formula; symmetry; functional; quasiparticle weight at valence top; quasiparticle weight at conduction bottom
hexagonal LaCuO2; P6_3/mmc, #194; GW (G₀W₀@r2SCAN); 0.68; 0.80
tetragonal Ag2CdGeTe4; I-4, #82; GW (G₀W₀@r2SCAN); 0.72; 0.74